DFT results

Crystal, Symmetry, Functional, Result
CrSb2, No. 58, PBE0, volume of the conventional unit cell (Z = 2) 140.8 Å³
MoFeRhNi, No. 119, PET-OMat-S (machine-learned potential), unit cell volume (Z = 2) 104.1 Å³
Cu3VS3, No. 148, r2SCAN+rVV10, "unit cell volume (hexagonal axes, 42 atoms) 643.0 Å³"
Ca2RhIn3, No. 194, DFT (r2SCAN), unit cell volume (Z = 2) 279.6 Å³; volume per atom 23.30 Å³
trirutile NiTa2O6, -, AM05, cell volume V 201.8 Å³; number of formula units Z 2; volume per atom 11.21 Å³
BaI2, Fm-3m, PET-MAD-S 1.6 (machine-learned potential), cell volume V (Z = 4) 571.1 Å³
In3GaTe2Se2, No. 156, PBE+D3(BJ), unit cell volume 248.5 Å³; number of atoms in the cell 8; volume per atom 31.06 Å³
SmAgS2, No. 164, vdW-DF-cx, cell volume 86.40 Å³; number of atoms in the cell 4; volume per atom 21.60 Å³
CuNbO3, C2/m, r2SCAN+rVV10, unit cell volume 530.8 Å³; number of formula units Z 8
Zr2CN, No. 51, PET-OMat-S (machine-learned potential), unit cell volume 100.8 Å³; number of atoms in the cell 8
RbPbSb, Pnma, r2SCAN+rVV10, unit cell volume 461.4 Å³; number of atoms in the cell 12
Gd2Mo4Si3C3, No. 63, PBE+U, volume of the unit cell (Z = 4) 692.2 Å³